CaAlTaO5 in C2/c, N on O's site, site 4e at 0 0.07 0.25; DD-RSH-CAM; transition level above valence band (+3/+2) 2.62 eV; transition level below conduction band (+3/+2) 4.65 eV; transition level above valence band (0/-1) 3.44 eV; transition level below conduction band (0/-1) 3.83 eV
C12H18Dy2N2NiO20 in P-1, no. 2; r2SCAN+U+rVV10; bulk modulus 25 GPa
(100)-oriented Fe7Ir surface in I4/mmm, no. 139, 4.0 Å thick; hybrid DFT (HSE06) (remark: doubtful); work function 4.8 eV
1L MoS2 in contact with Au(110); r2SCAN+rVV10 with HSE06 band edges (remark: this method failed a lab check: a barrier's change between two contacts, against spectra); electron barrier 0.480 eV; hole barrier 1.60 eV
Nb2Co2AlSb in I-42d, no. 122; DFT (r2SCAN) (remark: signs depend on the cell's orientation); second-harmonic coefficient (d14) -128 pm/V
Fm-3m MgSe(100) on Fm-3m YN(100); r2SCAN+rVV10; work of separation 0.616 J/m²; shortest distance across 2.11 Å; interface dipole 0.798 eV
La2Ni4CoSi3 in P-4m2; DFT (r2SCAN); volume 16 Å³/atom
Ce3YN4 in Cmmm; DFT (r2SCAN); states at the Fermi level per eV per atom of its element (Ce 5d) 0.30; states at the Fermi level per eV per atom of its element (Ce 4f) 1.84; states at the Fermi level per eV per atom of its element (Y 4d) 0.25; states at the Fermi level per eV per atom of its element (N 2p) 0.034